Sn2Rh3Sc (P-3m1) | r²SCAN | (ρλ)_max (worst transport axis) 16.7 ×10⁻¹⁶ Ω m²
Al8Au5La2Si2 (Cmmm) | r²SCAN | (ρλ)_max (worst transport axis) 34.9 ×10⁻¹⁶ Ω m²
IrRh2Mg8 (C2/m) | r²SCAN | (ρλ)_max (worst transport axis) 20.7 ×10⁻¹⁶ Ω m²
Mg3ZrZn4 (P4/mmm) | r²SCAN | (ρλ)_max (worst transport axis) 21.9 ×10⁻¹⁶ Ω m²